Calculated properties

[PET-OMAD-S (machine-learned potential)] CrMo2W (space group P4/mmm): entropy at 298.15 K = 115.40 J/(mol K)
[PBEsol] ZrYB4 (space group P6/mmm): entropy at 298.15 K = 79.86 J/(mol K)
[PET-OMAD-S (machine-learned potential)] RhMo (space group P-6m2): entropy at 298.15 K = 66.30 J/(mol K)
[PET-OMAD-S (machine-learned potential)] B2PN (space group R3m): entropy at 298.15 K = 31.404 J/(mol K)
[r2SCAN] 4H-silicon carbide (SiC) (space group P63mc), initial space group P63mc: entropy at 298.15 K = 16.270 J/(mol K); vs expt.: SiC (hexagonal, P63mc): standard entropy 16.5 J/(mol K) (298 K)
[PET-OMAD-S (machine-learned potential)] CaNaP (space group P-62m): entropy at 298.15 K = 91.92 J/(mol K)
[PBEsol] TeO3 (space group R-3c), at 4 GPa: entropy at 298.15 K = 64.04 J/(mol K); vs expt.: TeO3 (R-3c) at ambient pressure: standard entropy 63.48 J/(mol K) (298 K)
[r2SCAN] SnZr2 (space group I4/mmm): entropy at 298.15 K = 108.36 J/(mol K)